Computed values

Calculations on SrLiP (space group P63/mmc, no. 194) with DFT-PBE yield a cell volume V of 133.7 Å³, a number of atoms in the cell of 6 and a volume per atom of 22.28 Å³. With SevenNet-0 (machine-learned potential), we obtain for TiHfMg2O6 (space group Fm-3m, no. 225) a unit cell volume of 494.6 Å³ and a number of formula units Z of 4. Calculations on ordered InTe0.5S0.5 (space group R3m, no. 160) with rVV10 yield a conventional cell volume (hexagonal axes, 12 atoms) of 387.2 Å³. With DFT-PBEsol, we obtain for Sn4Se7S (space group R3m, no. 160) a unit cell volume (hexagonal axes) of 936.6 Å³, a number of formula units Z of 3 and a volume per atom of 26.02 Å³. With r²SCAN0, we obtain for elpasolite K2NaScF6 (space group Fm-3m) a unit cell volume of 593.2 Å³ and a number of atoms in the cell of 40. With r²SCAN+rVV10, we obtain for CuBaSi (space group P4/nmm, no. 129) a cell volume V of 167.0 Å³ and a number of atoms in the cell of 6. Calculations on Sn2Ge3SSe4 (space group R3m, no. 160) with DFT-HSE06 yield a volume of the conventional unit cell (hexagonal axes) of 732.5 Å³ and a number of formula units Z of 3. With LAK, we obtain for ordered In0.75Al0.25N (space group P3m1, no. 156) a volume of the unit cell of 117.9 Å³ and a number of atoms in the cell of 8. Calculations on SnTiZr (space group P4/nmm, no. 129) with optB88-vdW yield a volume of the conventional unit cell (6 atoms) of 125.7 Å³ and a volume per atom of 20.94 Å³. Calculations on Ti3NbCo2 (space group P4/mmm) with PET-OMat-S (machine-learned potential) yield a cell volume (6 atoms) of 88.00 Å³. With DFT-r2SCAN, we obtain for CdS (space group P63mc, no. 186) a cell volume (32 atoms) of 814.8 Å³. Calculations on K2P3 (space group Fddd, no. 70) with r²SCAN+rVV10 yield a unit cell volume (80 atoms) of 2242 Å³. With DFT-PBEsol, we obtain for Al3MgB8 (space group Pmmm, no. 47) a conventional cell volume of 103.2 Å³, a number of atoms in the cell of 12 and a volume per atom of 8.596 Å³. Calculations on W2HfO8 (space group P2/c, no. 13) with DFT-HSE06 yield a cell volume (Z = 2) of 278.1 Å³ and a volume per atom of 12.64 Å³. Calculations on Au6Sr2Si (space group Fm-3m, no. 225) with DFT-r2SCAN yield a conventional cell volume (Z = 4) of 779.8 Å³. With DFT-PBEsol, we obtain for RuPbO3 (space group Pm-3m, no. 221) a unit-cell volume (5 atoms) of 60.65 Å³ and a volume per atom of 12.13 Å³. Calculations on SnLi4SiS6 (space group Cm, no. 8) with DFT-r2SCAN yield a unit cell volume of 496.5 Å³ and a number of formula units Z of 2. With DFT-PBEsol, we obtain for BSi2As (space group I-42d, no. 122) a unit cell volume of 258.9 Å³, a number of formula units Z of 4 and a volume per atom of 16.18 Å³. With DFT-HSE06, we obtain for Mg38GeO40 (space group Pm, no. 6) a conventional cell volume (Z = 1) of 739.4 Å³. With DFT-r2SCAN, we obtain for TlBaVO4 (space group Pnma) a volume of the conventional unit cell (28 atoms) of 488.6 Å³. With DFT-r2SCAN, we obtain for Al2BaS4 (space group Cccm, no. 66) a conventional cell volume of 722.7 Å³ and a number of formula units Z of 4. With DFT-r2SCAN, we obtain for HfCuKSe2S (space group Cmcm, no. 63) a volume of the conventional unit cell (24 atoms) of 548.2 Å³ and a volume per atom of 22.84 Å³. Calculations on PbSi7C3Ge5 (space group R3m, no. 160) with DFT-HSE06 yield a cell volume (hexagonal axes) of 864.2 Å³ and a number of formula units Z of 3. With DFT (LDA), we obtain for SnZnAc2 (space group Fm-3m, no. 225) a cell volume (16 atoms) of 478.3 Å³. Calculations on ordered CuGeS0.5Se1.5 (space group Cmmm, no. 65) with DFT-r2SCAN yield a unit cell volume (16 atoms) of 293.8 Å³ and a volume per atom of 18.36 Å³. Calculations on Au3Pd4 (space group Immm, no. 71) with DFT-r2SCAN yield a cell volume of 224.0 Å³ and a number of formula units Z of 2. With DFT-HSE06, we obtain for Sr2CaIn2As4 (space group C2/m) a volume of the conventional unit cell of 532.2 Å³ and a number of formula units Z of 2. With r²SCAN+U, we obtain for MnBa2O3 (space group Pnma, no. 62) a volume of the unit cell (Z = 4) of 425.0 Å³. With rev-vdW-DF2, we obtain for WSi15F64 (space group P-43m) a unit cell volume (80 atoms) of 1281 Å³. Calculations on ScNa3F6 (space group P21/c, no. 14) with DFT-PBEsol yield a unit cell volume (Z = 2) of 262.5 Å³. With r²SCAN-L, we obtain for BeLiVO4 (space group I-4) a conventional cell volume (14 atoms) of 153.4 Å³. Calculations on SnC (space group R-3m, no. 166) with DFT-PBEsol yield a unit cell volume (hexagonal axes) of 196.5 Å³ and a number of formula units Z of 6.